DFT results

Q: What does DFT-LDA give for Na1 Nb1 O3 [Pna21, No. 33]?
A: The unit-cell volume (Z = 4) is 227.2 Å³.

Q: What does PBEsol+D3(BJ) give for Al1 In4 Sb5 [I-4m2, No. 119]?
A: The conventional cell volume is 656.8 Å³ and the number of formula units Z is 2.

Task: estimate the DFT (r2SCAN) result for Rb5TlC2O6F2 [Pm].
Answer: conventional cell volume (16 atoms) 297.3 Å³

Q: What does DFT (r2SCAN) give for Ni5ZnGa2 [Cmmm]?
A: The unit cell volume (16 atoms) is 182.1 Å³ and the volume per atom is 11.38 Å³.

Task: estimate the DFT (PBE) result for rock-salt KF.
Answer: cell volume 158.9 Å³, number of atoms in the cell 8 and volume per atom 19.86 Å³

Task: estimate the vdW-DF-C09 result for MgZn2O3 [I-4m2].
Answer: unit cell volume 143.5 Å³ and number of formula units Z 2

Q: What does r²SCAN+rVV10 give for Pb1 Te2 [Pa-3, No. 205]?
A: The cell volume V is 453.6 Å³, the number of formula units Z is 4 and the volume per atom is 37.80 Å³.

Q: What does HISS give for Co4 Ga6 Sc1 Ti1 [Amm2, No. 38]?
A: The cell volume is 333.6 Å³, the number of formula units Z is 2 and the volume per atom is 13.90 Å³.

Task: estimate the vdW-DF2 result for Bi1 Cu1 Zn1 [Cmcm, No. 63].
Answer: cell volume V (12 atoms) 284.0 Å³ and volume per atom 23.66 Å³

Q: What does DFT (r2SCAN) give for Ni3Pb2S2 [R-3m]?
A: The unit-cell volume (hexagonal axes, Z = 3) is 373.3 Å³.

Q: What does r²SCAN+rVV10 give for Cd2 Hg1 S2 Se1 [Imm2, No. 44]?
A: The unit cell volume is 315.6 Å³ and the number of formula units Z is 2.

Task: estimate the DFT (r2SCAN) result for TaNbO5 [Pmc21].
Answer: volume of the unit cell 241.4 Å³, number of atoms in the cell 14 and volume per atom 17.24 Å³

Q: What does r²SCAN+rVV10 give for Br1 N1 U1 [R-3m, No. 166]?
A: The unit cell volume (hexagonal axes, 18 atoms) is 384.3 Å³.

Q: What does DFT (r2SCAN) give for Fe3 Y1 [R-3m, No. 166]?
A: The unit cell volume (hexagonal axes, 36 atoms) is 567.7 Å³.

Q: What does DFT (r2SCAN) give for Au6 Cu2 Ge1 [C2/m, No. 12]?
A: The volume of the unit cell is 292.9 Å³, the number of formula units Z is 2 and the volume per atom is 16.27 Å³.

Task: estimate the PET-OMat-S (machine-learned potential) result for Ge1 Mo1 [P213, No. 198].
Answer: unit cell volume (8 atoms) 124.8 Å³ and volume per atom 15.60 Å³

Task: estimate the DFT (r2SCAN) result for Al3 Co4 Si1 [P4/mmm, No. 123].
Answer: volume of the unit cell (8 atoms) 88.72 Å³

Q: What does r²SCAN+rVV10 give for Ag1 Cl5 K2 Tl1 [P4/mmm, No. 123]?
A: The unit cell volume is 262.7 Å³ and the number of atoms in the cell is 9.

Q: What does DFT (r2SCAN) give for Co2CuGa3 [P4/mmm]?
A: The unit cell volume (6 atoms) is 72.90 Å³.

Q: What does DFT (r2SCAN) give for Ba2 Bi2 Cd1 [Cmc21, No. 36]?
A: The conventional cell volume is 806.8 Å³ and the number of atoms in the cell is 20.

Q: What does DFT (r2SCAN) give for Sc2 Zn2 Zr1 [I4/mmm, No. 139]?
A: The volume of the conventional unit cell is 197.6 Å³, the number of atoms in the cell is 10 and the volume per atom is 19.76 Å³.

Task: estimate the r²SCAN+rVV10 result for β-CdC2O4.
Answer: unit cell volume 160.0 Å³ and number of atoms in the cell 14

Q: What does DFT (r2SCAN) give for B2 Na2 S7 [C2/c, No. 15]?
A: The unit-cell volume (44 atoms) is 882.6 Å³ and the volume per atom is 20.06 Å³.

Task: estimate the PW91 result for wurtzite HgS.
Answer: conventional cell volume 108.2 Å³ and number of atoms in the cell 4

Q: What does PET-MAD-S 1.6 (machine-learned potential) give for Au2 Rb2 Se4 Th1 [C2/m, No. 12]?
A: The cell volume is 518.8 Å³ and the number of atoms in the cell is 18.

Q: What does RPBE give for In1 Li2 Pd1 [F-43m, No. 216]?
A: The unit cell volume (Z = 4) is 276.8 Å³.

Q: What does DFT (r2SCAN) give for KPt5 [P6/mmm]?
A: The cell volume V is 111.6 Å³ and the number of formula units Z is 1.

Q: What does DFT (r2SCAN) give for BaCaZn [P4/nmm]?
A: The volume of the conventional unit cell is 217.2 Å³ and the number of atoms in the cell is 6.

Q: What does DFT (PBEsol) give for Ag1 Ge1 Y1 [P63mc, No. 186]?
A: The unit cell volume (6 atoms) is 122.2 Å³.

Q: What does r²SCAN+rVV10 give for BiAl2Se5 [P1]?
A: The volume of the unit cell is 1325 Å³ and the number of formula units Z is 6.

Q: What does MACE-MPA-0 (machine-learned potential) give for Co1 La1 Sb2 [P4/nmm, No. 129]?
A: The cell volume V (Z = 2) is 197.7 Å³.

Q: What does MACE-MPA-0 (machine-learned potential) give for Hf5 Mg1 Ni6 [Immm, No. 71]?
A: The unit-cell volume is 385.3 Å³ and the number of formula units Z is 2.